{"formula": "Cu₁₁Mn₁₃O₃₂", "sg": "C2/m, no. 12", "xc": "r2SCAN+U", "thermal-conductivity-weighted median phonon mean free path Λ50 at 300 K (Boltzmann transport, r2SCAN with Hubbard U) [nm]": 35.8, "4-phonon to total scattering rate ratio τ_4ph⁻¹/τ_tot⁻¹ for heat-carrying modes (phonon BTE, r2SCAN+U, 300 K) [%]": 6.0}
{"formula": "KFePtO₄", "sg": "P1̄, no. 2", "xc": "r2SCAN+U", "thermal-conductivity-weighted median phonon mean free path Λ50 at 300 K (Boltzmann transport, r2SCAN with Hubbard U) [nm]": 37.9, "4-phonon to total scattering rate ratio τ_4ph⁻¹/τ_tot⁻¹ for heat-carrying modes (phonon BTE, r2SCAN+U, 300 K) [%]": 9.1}